DFT results

Cd4TaNbN6 (space group #5) / PET-OMat-S (machine-learned potential) / lowest zone-center optical phonon frequency (negative if imaginary): 54.91 cm^-1
V2CrAs4 (space group C2/m) / r²SCAN + SOC / m_orb(V) for M ∥ b: -0.009 Bohr magnetons
PbNiF6 (space group R-3) / r²SCAN+U / √⟨u_c²⟩ of Pb at 298 K: 0.084 angstrom / rms displacement of Pb perpendicular to c at 298 K: 0.091 angstrom / √⟨u_c²⟩ of Ni at 298 K: 0.086 angstrom / rms displacement of Ni perpendicular to c at 298 K: 0.094 angstrom / √⟨u_c²⟩ of F at 298 K: 0.127 angstrom / rms displacement of F perpendicular to c at 298 K: 0.120 angstrom
ZnInGaTeSe3 (space group #1) / r²SCAN and r²SCAN+rVV10 / static k value: 10.4